Ca3Pd3TlPb2 (space group Amm2) / r²SCAN / D(EF) with spin-orbit interaction: 0.41 per eV per atom
MnPt4CuGa2 (space group P4/mmm) / r²SCAN / D(EF) with spin-orbit interaction: 0.31 per eV per atom
Ba2Ca3Pt2 (space group C2/m) / r²SCAN / D(EF) with spin-orbit interaction: 0.52 per eV per atom
Mg3PdAu2 (space group P4/mmm) / r²SCAN / D(EF) with spin-orbit interaction: 0.30 per eV per atom
V2W (space group P-3m1) / r²SCAN / D(EF) with spin-orbit interaction: 1.15 per eV per atom / cohesive energy including spin-orbit coupling: 5.67 eV/atom
Eu2VSbO7 (space group Ima2) / r²SCAN / D(EF) with spin-orbit interaction: 0.88 per eV per atom
VRuBi (space group P4/nmm) / r2SCAN+rVV10 / D(EF) with spin-orbit interaction: 0.50 per eV per atom
NbMoTe4 (space group C2/m) / r2SCAN+rVV10 / D(EF) with spin-orbit interaction: 0.42 per eV per atom
HgPtO2 (space group R-3m) / r²SCAN / D(EF) with spin-orbit interaction: 0.35 per eV per atom
Ba2AuGaP (space group P21/m) / r2SCAN+rVV10 / D(EF) with spin-orbit interaction: 0.38 per eV per atom
CaPdBi (space group F-43m) / r2SCAN+rVV10 / D(EF) with spin-orbit interaction: 0.57 per eV per atom
Hf2ZrRu3 (space group P-3m1) / r²SCAN / D(EF) with spin-orbit interaction: 0.17 per eV per atom / cohesive energy including spin-orbit coupling: 6.81 eV/atom
BaAuAl (space group P213) / r²SCAN / D(EF) with spin-orbit interaction: 0.23 per eV per atom
Pt5GaSn (space group P4/mmm) / r²SCAN / D(EF) with spin-orbit interaction: 0.45 per eV per atom
EuSnP (space group P4/nmm) / r2SCAN+rVV10 / D(EF) with spin-orbit interaction: 0.77 per eV per atom
RuSb4 (space group C2/c) / r2SCAN+rVV10 / D(EF) with spin-orbit interaction: 0.04 per eV per atom
Ba6Ir5O16 (space group Cmce) / r²SCAN / D(EF) with spin-orbit interaction: 0.38 per eV per atom
Mn2TiSb (space group Fm-3m) / r²SCAN / D(EF) with spin-orbit interaction: 0.31 per eV per atom
Pd3Bi2Sb2 (space group C2/m) / r²SCAN / D(EF) with spin-orbit interaction: 0.41 per eV per atom
Hf4CoC2 (space group Cmcm) / r²SCAN / D(EF) with spin-orbit interaction: 0.35 per eV per atom / cohesive energy including spin-orbit coupling: 6.99 eV/atom
Ca3SbO6 (space group C2/m) / r²SCAN / D(EF) with spin-orbit interaction: 0.16 per eV per atom
Sr2Au4Ga3Al (space group P-4m2) / r²SCAN / D(EF) with spin-orbit interaction: 0.41 per eV per atom
La2Ir4ZnGa3 (space group P-4m2) / r²SCAN / D(EF) with spin-orbit interaction: 0.42 per eV per atom
copper iron tin sulfide (Cu2FeSnS4) (space group P-42m) / r²SCAN / D(EF) with spin-orbit interaction: 0.012 per eV per atom
Ba4PbTeBr2 (space group P2/m) / r2SCAN+rVV10 / D(EF) with spin-orbit interaction: 0.28 per eV per atom
Y2PtAu (space group Pmc21) / r²SCAN / D(EF) with spin-orbit interaction: 0.58 per eV per atom
Sr2Pt2Si (space group C2/c) / r²SCAN / D(EF) with spin-orbit interaction: 0.38 per eV per atom
Na3Cr2US6 (space group C2/m) / r²SCAN / D(EF) with spin-orbit interaction: 0.11 per eV per atom
Ca2Pt3Ga4Ge (space group P-4m2) / r²SCAN / D(EF) with spin-orbit interaction: 0.43 per eV per atom
TlCuSe (space group P4/nmm) / r2SCAN+rVV10 / D(EF) with spin-orbit interaction: 0.03 per eV per atom
CaAuIn (space group P-6m2) / r²SCAN / D(EF) with spin-orbit interaction: 0.41 per eV per atom
BiZr4Te3 (space group Pmmn) / r2SCAN+rVV10 / D(EF) with spin-orbit interaction: 0.60 per eV per atom